compound  symmetry  observed  method  heat of formation [eV per atom]
orthorhombic Al$_{2}$Ce$_{3}$Si$_{4}$  Amm2  -  DFT-PBE  -0.61
tetragonal Gd$_{4}$PbSe$_{3}$  I4/mmm  -  DFT (r2SCAN)  -1.70
tetragonal CaInTl$_{2}$  P4/mmm  -  DFT (r2SCAN)  -0.32
β-Ga$_{2}$Se$_{3}$  Cc  Ga2Se3 (phase not stated): formation enthalpy = -405.85 kJ/mol (298 K)  r2SCAN+rVV10  -0.69
orthorhombic B$_{2}$NP  Pmc2$_{1}$  -  DFT-PBEsol  -0.46
rhombohedral VW$_{8}$Zr  R$\bar{3}$m  -  DFT-PBE  -0.01
wurtzite GaAs  P63mc  GaAs (zincblende, F-43m): formation enthalpy = -0.383 eV/atom  HSE06+D3  -0.41
vacancy-ordered double perovskite Cs$_{2}$I$_{6}$Zr  -  -  r2SCAN+rVV10  -1.47
orthorhombic B$_{2}$C$_{2}$Sc  Pbam  -  DFT-PBE  -0.46
CoAl2  Fm-3m  -  DFT-PBEsol  -0.28
tetragonal LaNi$_{2}$Si$_{2}$  I4/mmm  -  DFT-PBEsol  -0.82
rhombohedral F$_{3}$KSr  R3c  -  DFT (r2SCAN)  -3.65
Li8Se3S  Pm-3m  -  PET-OMAD-S (machine-learned potential)  -1.28
tetragonal CuK$_{2}$O$_{7}$P$_{2}$  P$\bar{4}$2$_{1}$m  -  r2SCAN+rVV10  -2.23
tetragonal MnSe  P4$_{2}$cm  MnSe (α, Fm-3m): formation enthalpy = -177.9 kJ/mol (298 K)  DFT-PBE  -0.35
BaFeBO4  P312  -  r2SCAN+U  -2.51